{"formula": "LiBaLuO3", "sg": "Cmcm", "xc": "hybrid DFT (HSE06)", "calculated minimum direct energy gap [eV]": 4.59, "calculated band gap including spin-orbit coupling [eV]": 4.36, "calculated smallest direct gap including spin–orbit coupling (SOC) [eV]": 4.55}
{"formula": "B4C", "sg": "Cm", "case": "O on C's site, site 2a at 0.57 0 0.92", "xc": "hybrid DFT (HSE06)", "(0/2+) level relative to the valence band maximum [eV]": 0.14, "(0/2+) level's depth below the conduction band minimum [eV]": 3.65}
{"formula": "MgMnVO4", "sg": "C2221", "xc": "r2SCAN+U", "EFG tensor eigenvalue Vzz for Mg [×10²¹ V/m²]": -0.87, "EFG asymmetry (Mg)": 0.40, "unsigned quadrupole coupling constant (QCC) of Mg [MHz]": 4.20, "highest nuclear quadrupole resonance frequency of magnesium [MHz]": 1.22, "EFG tensor eigenvalue Vzz for V [×10²¹ V/m²]": 5.03, "EFG asymmetry (V)": 0.35}
{"formula": "Ac2IrTe", "sg": "R-3m", "xc": "r2SCAN+rVV10", "formation energy [eV atom⁻¹]": -1.25}
{"formula": "Cl5Pb2Rb", "sg": "P21/c", "case": "geometry from r2SCAN plus rVV10 nonlocal correlation", "xc": "DD-r2SCANH with spin-orbit coupling", "calculated E_gap [eV]": 4.99, "measured": "band gap = 4.83 eV (monoclinic)"}
{"formula": "IrMg3O6", "sg": "R-3", "xc": "hybrid DFT (HSE06)", "HSE06 maximum zone-center phonon frequency without the non-analytical term correction [1/cm]": 811, "HSE06 IIR of the most intense line [km/mol per formula unit]": 2835, "HSE06 total integrated infrared absorption intensity per unit volume [km/mol per Å³]": 93.44, "HSE06 intensity of the strongest IR band as a share of the total IR intensity [%]": 28, "HSE06 frequency of the most intense IR mode [1/cm]": 620}
{"formula": "F2MnO", "sg": "P21/c", "case": "(100) facet, outermost layer a half layer of O, subsurface a half layer of O and F", "xc": "DFT (r2SCAN)", "on-site magnetic moment μ of the outermost O atoms [μB]": 0.53, "on-site magnetic moment μ of the outermost Mn atoms [μB]": 3.92}
{"formula": "TiVO3", "sg": "R-3", "xc": "r2SCAN+U", "average vibrational frequency of the titanium atoms [1/cm]": 306, "average vibrational frequency of the vanadium atoms [1/cm]": 259, "average vibrational frequency of the oxygen atoms [1/cm]": 441}
{"formula": "cubic BaF2(111)/tetragonal WSi2(110)", "xc": "r2SCAN+rVV10", "remark": "this method missed its lab check", "out-of-plane static dielectric constant of the film": 7.39}
{"formula": "Al2CoCu2PdTi2", "sg": "P-4m2", "xc": "r2SCAN with spin–orbit coupling", "Co orbital magnetic moment (spin quantization axis along a) [μB]": 0.047}
{"formula": "Pb3SeTe4Zn2", "sg": "R3m", "case": "same cell size and shape as Hg3Zn2SeTe4", "xc": "PET-OMAD-S (machine-learned potential)", "remark": "without LO-TO splitting", "ω_max(Γ) [1/cm]": 179}
{"formula": "CuLa2Ni", "sg": "Amm2", "xc": "WC", "average volume per atom [Å3/atom]": 22.5}